Simulation summary

With DFT-PBEsol, we obtain for RbCrTe2 (space group C2/c, no. 15) (remark: doubtful: it relaxed to a cell whose proportions differ from the given one's by over 8%) a conventional cell volume of 542.6 Å³, a number of atoms in the cell of 16 and a volume per atom of 33.91 Å³.
Calculations on ordered W0.5Mo0.5S3 (space group P4/mmm, no. 123) with DFT (r2SCAN) yield a unit cell volume (8 atoms) of 202.9 Å³.
Calculations on Bi5Fe2O12 (space group C2/m, no. 12) with r2SCAN+U yield a volume of the conventional unit cell of 517.6 Å³, a number of atoms in the cell of 38 and a volume per atom of 13.62 Å³.
With DFT-PBE, we obtain for Cu7PbSn (space group P4/nmm, no. 129) a conventional cell volume (Z = 2) of 290.5 Å³.
Calculations on MnPt2Al4 (space group P4/mmm, no. 123) with DFT (r2SCAN) yield a cell volume V (7 atoms) of 108.1 Å³.
With DFT (r2SCAN), we obtain for La4CO3 (space group Cmmm, no. 65) a conventional cell volume of 289.1 Å³ and a number of formula units Z of 2.
With r2SCAN+rVV10, we obtain for Na4Li2PbO5 (space group I4mm, no. 107) a cell volume (Z = 2) of 283.0 Å³.
With DFT-PBEsol, we obtain for Ba2AlAsO6 (space group Fm-3m, no. 225) a volume of the unit cell (40 atoms) of 467.4 Å³.
Calculations on germanium-I with optB88-vdW yield a volume of the unit cell (8 atoms) of 190.1 Å³ and a volume per atom of 23.76 Å³.
With rev-vdW-DF2, we obtain for TiReS4 (space group P-6m2, no. 187) a cell volume V (6 atoms) of 106.1 Å³.
Calculations on Ga2Te5 (space group I4/m) with HSE12 yield a volume of the unit cell (14 atoms) of 454.4 Å³.
With DFT (r2SCAN), we obtain for LiClO4·H2O (space group P1, no. 1) a volume of the unit cell (9 atoms) of 89.73 Å³ and a volume per atom of 9.970 Å³.